Calculated properties

crystal  space group  theory  mass per unit volume [g cm⁻³]  energy above the convex hull of competing phases [meV per atom]  cohesive energy (E_coh) [eV/atom]  DOS at the Fermi level [per eV per atom]
IrFe5  Cmmm  r2SCAN  10.55  2  5.19  0.47
Mo2TaO6  P42/mnm  r2SCAN  7.50  56  6.41  0.04